Simulation summary

PET-MAD-S 1.6+D3(BJ) (machine-learned potential) run on NaLiH2Se2 (P1) finished: unit cell volume (6 atoms) = 119.7 Å³
PBE run on Al₂Ir (P4/mmm, No. 123) finished: cell volume (3 atoms) = 51.75 Å³
r²SCAN+rVV10 run on C8H3Cl3N2O2 (P-1) finished: volume of the conventional unit cell (Z = 2) = 461.5 Å³
r2SCAN run on AlNbNiRu (I-4m2, No. 119) finished: volume of the unit cell = 112.0 Å³, number of formula units Z = 2
r2SCAN run on BiClLa₂O₄ (P4mm, No. 99) finished: volume of the unit cell (Z = 1) = 149.5 Å³
HSE06 run on SnPtO4 (I41md) finished: unit-cell volume = 272.5 Å³, number of atoms in the cell = 24
LDA run on ordered Ga₀.₅Al₀.₅Se (I4/mcm, No. 140) finished: volume of the conventional unit cell (16 atoms) = 343.4 Å³
PBE+D3(BJ) run on As₂Se₃ (C2/m, No. 12) finished: volume of the unit cell = 458.1 Å³, number of atoms in the cell = 20